Compound & Space group & Theory & Calculated DD-RSH-CAM band gap [eV] & experiment \\
\hline
rock-salt CaSe & Fm-3m & DD-RSH-CAM & 3.46 & band gap 3.85 eV (NaCl structure, 2 K, indirect, X-Gamma) \\
Mg$_{5}$O$_{6}$Zn & C2/m & DD-RSH-CAM & 7.44 & - \\